Calculated properties

[r2SCAN] monoclinic Mg3Ag2Zn4 [C2/m, #12]: volume-normalized absorption cross section of a small nanosphere in water (400–700 nm) = 8.3 μm²/μm³, volume-normalized absorption cross section of a small nanosphere in water (700–1350 nm) = 2.9 μm²/μm³
[r2SCAN] orthorhombic YRuB2 [Pnma, #62]: volume-normalized absorption cross section of a small nanosphere in water (400–700 nm) = 13 μm²/μm³, volume-normalized absorption cross section of a small nanosphere in water (700–1350 nm) = 4.5 μm²/μm³